## rhombohedral Co₄Ir₃ (R-3m)
DFT (PBEsol) results
incompressibility: 287 GPa

## trigonal MoNiNpO₆ (P-31c)
r²SCAN+U results
average Ni Bader charge: 1.32 e
average Np Bader charge: 2.80 e
average Mo Bader charge: 2.48 e
average O Bader charge: -1.10 e

## a-(ZnO)₀.₇₀₁(In₂O₃)₀.₂₉₉
r²SCAN+rVV10 results
remark: a learned potential made the glass
mean Born effective charge of indium: 3.20 e
mean Born effective charge of oxygen: -2.12 e
mean Born effective charge of zinc: 2.11 e

## monoclinic Ge₄La₃Zn₄ (C2/m)
r2SCAN meta-GGA results
formation energy: -0.67 eV per atom

## BaBeTe2 (I-42d)
r2SCAN meta-GGA results
mass per unit volume: 5.29 g/cm^3
formation energy ΔE_cp relative to the most competing phases: 139 meV atom⁻¹
cohesive energy: 3.75 eV per atom

## tetragonal Al₃GdSn (I4mm)
HSE03 results
lowest ω_opt(Γ) (< 0 if imaginary): 70.20 cm-1

## tetragonal Mo₇Ti (P4/mmm)
r2SCAN meta-GGA results
DOS at E_F: 0.49 per eV per atom

## tetragonal Al₂CTe (I-42d)
r2SCAN meta-GGA results
NLO coefficient d_powder: 18.7 pm/V
largest nonlinear optical coefficient d with fundamental and second harmonic polarised in the same direction: 25.5 pm/V
Miller's ratio: 0.047 pm/V